According to HSE06+BSE, Sr4TiGeO8 (#65) has a binding energy of the lowest direct exciton of 0.779 eV, an energy of the lowest bright exciton of 3.864 eV and a refractive index at 589 nm with excitons of 2.137.